DFT results

Formula	Space group	Functional	Remark	Result
InTeSe3	P21/m	r²SCAN+rVV10	has imaginary modes; may be too low, without LO-TO splitting	highest phonon frequency ω$_{max}$ 216 cm⁻¹
SrIr$_2$Ge$_2$	I4/mmm	DFT-r2SCAN	-	highest phonon frequency ω$_{max}$ 247 cm⁻¹; phonon band center 157 cm⁻¹; Debye temperature θ$_D$ from the average phonon frequency 301 K; largest gap in the phonon spectrum 69 cm⁻¹; vibrational zero-point energy 29.1 meV per atom; mass-specific isochoric heat capacity at 298 K 0.191 kJ/(kg K)
C$_8$H$_{10}$O$_8$P$_2$U	P2$_1$/c	r²SCAN+rVV10	-	highest phonon frequency ω$_{max}$ 3197 cm⁻¹; zone-center wavenumber ν$_{LO}$ of the highest longitudinal mode 3191 cm⁻¹; phonon band center 974 cm⁻¹; Debye temperature θ$_D$ from the average phonon frequency 1868 K; largest gap in the phonon spectrum 1404 cm⁻¹; vibrational zero-point energy 181.1 meV per atom
zavaritskite (BiOF)	P4/nmm	DFT-r2SCAN	-	highest phonon frequency ω$_{max}$ 512 cm⁻¹; zone-center wavenumber ν$_{LO}$ of the highest longitudinal mode 512 cm⁻¹; phonon band center 210 cm⁻¹; Debye temperature θ$_D$ from the average phonon frequency 403 K; largest gap in the phonon spectrum 0 cm⁻¹; vibrational zero-point energy 39.1 meV per atom
Sc2Al	P63/mmc	DFT-r2SCAN	-	highest phonon frequency ω$_{max}$ 314 cm⁻¹; phonon band center 191 cm⁻¹; Debye temperature θ$_D$ from the average phonon frequency 367 K; largest gap in the phonon spectrum 29 cm⁻¹; vibrational zero-point energy 35.6 meV per atom; mass-specific isochoric heat capacity at 298 K 0.592 kJ/(kg K)
AuF2	Cmce	r²SCAN+rVV10	-	highest phonon frequency ω$_{max}$ 510 cm⁻¹; zone-center wavenumber ν$_{LO}$ of the highest longitudinal mode 510 cm⁻¹; phonon band center 206 cm⁻¹; Debye temperature θ$_D$ from the average phonon frequency 395 K; largest gap in the phonon spectrum 0 cm⁻¹; vibrational zero-point energy 38.3 meV per atom
(H$_3$O)(HF)$_3$F	P$\bar{1}$	r²SCAN+rVV10	-	highest phonon frequency ω$_{max}$ 3340 cm⁻¹; zone-center wavenumber ν$_{LO}$ of the highest longitudinal mode 3340 cm⁻¹; phonon band center 994 cm⁻¹; Debye temperature θ$_D$ from the average phonon frequency 1908 K; largest gap in the phonon spectrum 450 cm⁻¹; vibrational zero-point energy 184.9 meV per atom
LiLuSiO4	Pnma	DFT-r2SCAN	-	highest phonon frequency ω$_{max}$ 1077 cm⁻¹; zone-center wavenumber ν$_{LO}$ of the highest longitudinal mode 1077 cm⁻¹; phonon band center 420 cm⁻¹; Debye temperature θ$_D$ from the average phonon frequency 805 K; largest gap in the phonon spectrum 171 cm⁻¹; vibrational zero-point energy 78.0 meV per atom